Computed values

We ran r²SCAN on Li2WO4 (P2/c) and found that its cell volume V is 146.0 Å³ and its number of atoms in the cell is 14.
When VCr2 (I4/mmm) is calculated with LDA, the cell volume V (Z = 2) is 67.87 Å³.
We ran r²SCAN on Ni3U2Si6 (Cmmm, orthorhombic) and found that its cell volume V is 337.7 Å³ and its number of formula units Z is 2.
We ran PET-OMAD-S (machine-learned potential) on MgPb4Se4Te (R3m, rhombohedral) and found that its cell volume V (hexagonal axes) is 834.0 Å³ and its number of atoms in the cell is 30.
We ran SevenNet-0 (machine-learned potential) on Hg2V6N (P4/mmm, tetragonal) and found that its cell volume V (9 atoms) is 126.2 Å³.
We ran rigid-ion Morse (force field) on Ba2SnTiO6 (P4/mmm) and found that its cell volume V is 134.4 Å³, its number of atoms in the cell is 10 and its volume per atom is 13.44 Å³.
When InGaSe2 (Imm2) is calculated with SevenNet-l3i5+D3(BJ) (machine-learned potential), the cell volume V (32 atoms) is 868.2 Å³.
When ZnCd3Te4 (Amm2, orthorhombic) is calculated with PBEsol, the cell volume V is 520.4 Å³ and the number of formula units Z is 2.
We ran r²SCAN on AlBaGeH (P3m1, trigonal) and found that its cell volume V is 86.08 Å³ and its number of formula units Z is 1.
We ran r²SCAN on Ta3Ru12Ga10Ge (Cmmm) and found that its cell volume V is 732.7 Å³ and its number of atoms in the cell is 52.
When Zr2SSe2Te (P3m1, trigonal) is calculated with PBE+D3(BJ), the cell volume V is 148.5 Å³ and the number of atoms in the cell is 6.
When CoFe3Nd2Si4 (C222, orthorhombic) is calculated with r²SCAN, the cell volume V is 323.2 Å³ and the number of atoms in the cell is 20.